DFT results

B1 Ga1 P2 (R3m) was studied in LDA, where its unit cell volume (hexagonal axes, Z = 3) equals 186.6 Å³.
LuCo3Cr4O12 (Im-3) was studied in r²SCAN, where its unit cell volume (40 atoms) equals 382.4 Å³.
Within PBE+D3(BJ), Mo3 S1 Se7 W1 (P3m1) is found to have a unit cell volume of 232.6 Å³ and a number of formula units Z of 1.
Within r²SCAN, Ag2 Ca1 La1 (Immm) is found to have a unit cell volume (Z = 2) of 210.6 Å³.
Within PBEsol, N3 Na1 Si2 (Cmc21) is found to have a volume of the conventional unit cell of 254.5 Å³ and a number of atoms in the cell of 24.
Au2AsPSe8 (P-4) was studied in MACE-MPA-0 (machine-learned potential) (remark: doubtful: it relaxed to a cell whose proportions differ from the given one's by over 8%), where its unit cell volume (12 atoms) equals 331.1 Å³.
Within PBE, zinc-blende BP (F-43m) is found to have a volume of the unit cell of 93.98 Å³ and a number of atoms in the cell of 8.
epsilon-In2S3 was studied in PBEsol, where its unit cell volume (hexagonal axes) equals 658.9 Å³ and its number of formula units Z equals 6.
Within r²SCAN+rVV10, Rh5As2 (P4/mmm) is found to have a unit-cell volume of 101.6 Å³ and a number of atoms in the cell of 7.
As1 Ba2 Cu1 (Fm-3m) was studied in PBEsol, where its unit-cell volume equals 471.2 Å³ and its number of formula units Z equals 4.
In2 O4 Sr1 (Cmcm) was studied in r²SCAN, where its unit cell volume equals 375.8 Å³, its number of formula units Z equals 4 and its volume per atom equals 13.42 Å³.
As1 Sb1 (R-3m) was studied in rev-vdW-DF2, where its volume of the conventional unit cell (hexagonal axes) equals 334.6 Å³ and its number of formula units Z equals 6.